Computed values

CoPdHf3Si4 (Cm); LDA; D(E) averaged from about 0.2 eV below to about 0.2 eV above EF: 0.493 states/eV per atom
CuAuZr4 (I422); HSE; D(E) averaged from about 0.2 eV below to about 0.2 eV above EF: 1.072 states/eV per atom; elastic constant C11: 142.3 GPa; elastic constant C12: 119.8 GPa; elastic constant C13: 101.7 GPa; elastic constant C33: 148.4 GPa; elastic constant C44: 0.95 GPa
Zr2Sn (I4/mmm); WC; D(E) averaged from about 0.2 eV below to about 0.2 eV above EF: 0.745 states/eV per atom; average band velocity magnitude at EF: 2.735 10⁵ m/s
TaNi2Al (Fm-3m), on the lattice of HfNi2Al; HSE; D(E) averaged from about 0.2 eV below to about 0.2 eV above EF: 0.377 states/eV per atom; spin polarization P close to the Fermi level: -10.46 %; maximum local spin moment: 0.039 μB
VHf2S4Te2 (P3m1); r2SCAN+D3(BJ); D(E) averaged from about 0.2 eV below to about 0.2 eV above EF: 0.362 states/eV per atom; spin polarization P close to the Fermi level: 61.34 %; maximum local spin moment: 1.601 μB
Al3PtRu4Ti2 (R3m); r²SCAN; D(E) averaged from about 0.2 eV below to about 0.2 eV above EF: 0.334 states/eV per atom
MnV5Si2 (P-4m2), uniaxial [001] strain of +1.5%; mBEEF; D(E) averaged from about 0.2 eV below to about 0.2 eV above EF: 0.638 states/eV per atom
CrTiHf2N4 (Pmm2), +0.8% biaxial strain parallel to (100); LDA; D(E) averaged from about 0.2 eV below to about 0.2 eV above EF: 0.394 states/eV per atom; spin polarization P close to the Fermi level: -0.87 %; maximum local spin moment: 1.809 μB
Mo2VTi2 (R-3m), at 6 gigapascals; r²SCAN; D(E) averaged from about 0.2 eV below to about 0.2 eV above EF: 1.201 states/eV per atom
Ir2FeW (P4/mmm); GGA-PBEsol; D(E) averaged from about 0.2 eV below to about 0.2 eV above EF: 0.622 states/eV per atom; average band velocity magnitude at EF: 4.124 10⁵ m/s; shear modulus (VRH average): 222.8 GPa; E_VRH: 554.3 GPa; elastic constant C11: 573.6 GPa; elastic constant C12: 254.8 GPa
ZnAs2 (P-3m1); r²SCAN; D(E) averaged from about 0.2 eV below to about 0.2 eV above EF: 0.340 states/eV per atom; average band velocity magnitude at EF: 9.271 10⁵ m/s
CoOsCaC2 (I-4m2); r2SCAN+rVV10; D(E) averaged from about 0.2 eV below to about 0.2 eV above EF: 0.427 states/eV per atom
rhombohedral antimony, -1% biaxial strain parallel to (11-20); HSE (remark: doubtful: the k-mesh, or the interpolation on it, may be too coarse); D(E) averaged from about 0.2 eV below to about 0.2 eV above EF: 0.051 states/eV per atom
GaPt3Ba2 (Pmm2); optB88-vdW; D(E) averaged from about 0.2 eV below to about 0.2 eV above EF: 0.523 states/eV per atom
Ni2CoFe2Mn (110) (P4/mmm), 6.9-Å-thick slab; r²SCAN (remark: doubtful); D(E) averaged from about 0.2 eV below to about 0.2 eV above EF: 0.839 states/eV per atom
MnHfSb (P4/nmm); r2SCAN+rVV10; D(E) averaged from about 0.2 eV below to about 0.2 eV above EF: 0.458 states/eV per atom